Computed values

crystal; space group; functional; remark; total magnetic moment [μB/formula unit]
CrAs2Se6; R3; rev-vdW-DF2; another spin order may be lower; 2.04
rhombohedral Ni3Fe2GeO11; R3m; r2SCAN+U; -; 0.00
monoclinic Ho5S7; C2/m; DFT-PBEsol; 4f moments left out; 0.00
YSi5; I4/mmm; DFT-r2SCAN; -; 0.00
tetragonal ZrNiBC; P4/nmm; DFT-r2SCAN; -; 0.00
orthorhombic Fe2AsO5; Imma; DFT-PBEsol; -; 0.00
tetragonal La2WO6; I41/acd; DFT-r2SCAN; -; 0.00
trigonal LaLuCd2In2; P3m1; DFT-r2SCAN; -; 0.00
trigonal Be2BO2N; P3m1; DFT-PBE; -; 0.00
rhombohedral CoGaV3Se8; R3m; DFT-r2SCAN; -; 5.00
trigonal AlSbO3(SeO3); P3; r2SCAN+D4; -; 0.00
α-Sr2VO4; -; WC; other calculations of this phase find no net moment; 0.83